| crystal | space group | functional | largest longitudinal e [C/m²] | largest longitudinal d [pC/N] | largest shear d [pC/N] | size of hydrostatic d [pC/N] | largest longitudinal g [mV m/N] | largest thickness coupling k2 [%] |
|---|---|---|---|---|---|---|---|---|
| cubic MgZrIrIn | F-43m | DFT-r2SCAN | 0.81 | 4.2 | 7.3 | 0.0 | 13.2 | 0.8 |
| triclinic BaAg<sub>2</sub>SnTeS<sub>3</sub> | P1 | r2SCAN+rVV10 and r2SCAN | 0.78 | 26.0 | 61.2 | 15.8 | 154 | 6.6 |
| trigonal WMo<sub>3</sub>Te<sub>4</sub>Se<sub>4</sub> | P3m1 | r2SCAN+rVV10 and r2SCAN | 0.04 | 0.3 | 0.7 | 0.2 | 2.7 | 0.0 |
| orthorhombic Y<sub>3</sub>ReO<sub>7</sub> | C222<sub>1</sub> | r2SCAN and HSE06 | 0.03 | 0.2 | 0.9 | 0.0 | 1.2 | 0.0 |
| Sr3C3Te | P-6m2 | DFT-r2SCAN | 0.82 | 27.6 | 55.3 | 0.0 | 172 | 6.6 |
| orthorhombic BaAg<sub>2</sub>TiS<sub>4</sub> | I222 | DFT-r2SCAN | 0.01 | 1.3 | 22.4 | 0.0 | 10.0 | 0.0 |
| Zn2NF | Pna21 | DFT-r2SCAN | 0.47 | 5.7 | 5.4 | 9.1 | 97.8 | 6.1 |
| tetragonal Zn<sub>5</sub>In<sub>2</sub>Te<sub>8</sub> | I-4m2 | r2SCAN+rVV10 and r2SCAN | 0.00 | 0.0 | 0.6 | 0.0 | 0.4 | 0.0 |
| tetragonal BeCdGe<sub>2</sub>P<sub>4</sub> | I-4 | DFT-r2SCAN | 0.09 | 0.7 | 2.0 | 0.0 | 6.6 | 0.0 |
| 19H-SiC | - | DFT-r2SCAN | 0.08 | 0.2 | 0.2 | 0.1 | 1.7 | 0.0 |
| MnGa2Te3S | P1 | r2SCAN+rVV10 and PBEsol+U | 0.10 | 2.3 | 4.9 | 1.3 | 22.9 | 0.1 |